r²SCAN predicts that Zr2MoRh in Fm-3m has a unit cell volume (16 atoms) of 285.8 Å³. r²SCAN+rVV10 gives Ru2GaGe in Fm-3m a cell volume (16 atoms) of 213.9 Å³ and a volume per atom of 13.37 Å³. PBEsol gives Ta2SnSe4 in Imm2 a conventional cell volume of 319.5 Å³ and a number of atoms in the cell of 14. PET-OMat-S (machine-learned potential) gives InGaNSb in P3m1 a unit cell volume (Z = 1) of 89.59 Å³. r²SCAN gives fcc elemental gallium a unit cell volume (4 atoms) of 71.80 Å³. optB88-vdW predicts that LiPbBr3 in P2_1/m has a conventional cell volume of 320.8 Å³ and a number of atoms in the cell of 10. PBEsol gives hcp Pt in P63/mmc a unit cell volume of 30.25 Å³, a number of atoms in the cell of 2 and a volume per atom of 15.12 Å³. PET-MAD-S 1.6 (machine-learned potential) predicts that CsRbLi2S2 in P4mm has a volume of the unit cell of 149.1 Å³ and a number of formula units Z of 1.